compound & space group & functional & axial thermal expansivity (1/a)(da/dT) at 300 K [ppm/K] & thermal expansion coefficient along the b axis at 300 K [ppm/K] & c-axis CTE at 300 K [ppm/K] \\
\hline
hexagonal Sr5V3O13 (strontium vanadium oxide) & P63/m & r2SCAN meta-GGA & 13.8 & 13.8 & 6.6 \\